DFT results

MgLuCsO₃ [Cmcm, #63] / G0W0 with spin-orbit coupling / calculated band gap 5.82 eV
Ru₂CaSi [R3̄m, #166] / DFT (r2SCAN) / calculated band gap 0.00 eV
CaLi₂GeO₄ [I4̄2m, #121] / hybrid DFT (HSE06) / calculated band gap 6.17 eV
cubic antiperovskite Sr₃NAs / HSE06@PBE / calculated band gap 1.44 eV
Be₂ThC₂ [P3̄m1, #164] / hybrid DFT (HSE06) / calculated band gap 0.83 eV
ReAgO₂F₄ [P4̄2₁m, #113] / hybrid DFT (HSE06) / calculated band gap 3.39 eV
CdTe, (110) in-plane biaxial strain of -1.5%, no out-of-plane cell relaxation / AM05+SOC / calculated band gap 0.47 eV [expt.: unstrained CdTe (F-43m): band gap = 1.45 eV (298 K)]
LiH [Fm-3m] / DFT (PBE) / calculated band gap 2.99 eV